First-principles data

orthorhombic CoNiInSb [Pmma, #51]; MACE-MPA-0 (machine-learned potential); conventional cell volume (Z = 2) 139.7 Å³; volume per atom 17.47 Å³
SrCaTiZrO6 [F-43m]; r2SCAN meta-GGA; conventional cell volume 514.8 Å³; number of formula units Z 4